DFT results

With r²SCAN, we obtain for TiSnBi (space group Fddd) an unscreened Drude plasma frequency ħω_p of 3.41 eV, a minimum Drude plasma frequency over polarization directions of 2.74 eV, an energy of the lowest-lying plasmon of 16.16 eV, a solar absorptivity of the opaque material of 40 %, a visible transmittance T_vis at a film thickness of 10 nm of 17 % and a spectral width of the indefinite-permittivity range of 0.00 eV.
With r²SCAN, we obtain for cubic ScMgZrZn (space group No. 216) an unscreened Drude plasma frequency ħω_p of 2.50 eV, an energy of the lowest-lying plasmon of 13.69 eV, a −ε_1/ε_2 at 633 nm of 0.06, a solar absorptivity of the opaque material of 44 %, a visible transmittance T_vis at a film thickness of 10 nm of 28 % and an interband ε_2 averaged over 800–2500 nm of 36.
With r²SCAN, we obtain for orthorhombic ordered W₀.₁₈₇₅Mo₀.₈₁₂₅ (space group No. 38) an unscreened Drude plasma frequency ħω_p of 7.95 eV, a minimum Drude plasma frequency over polarization directions of 7.88 eV, an energy of the lowest-lying plasmon of 11.02 eV, a solar absorptivity of the opaque material of 35 %, a visible transmittance T_vis at a film thickness of 10 nm of 14 % and a spectral width of the indefinite-permittivity range of 0.00 eV.
Calculations on HfFe4Ag (space group F-43m) with r²SCAN yield an unscreened Drude plasma frequency ħω_p of 3.54 eV, an energy of the lowest-lying plasmon of 13.45 eV, a −ε_1/ε_2 at 633 nm of 0.29, a solar absorptivity of the opaque material of 37 %, a visible transmittance T_vis at a film thickness of 10 nm of 23 % and an interband ε_2 averaged over 800–2500 nm of 56.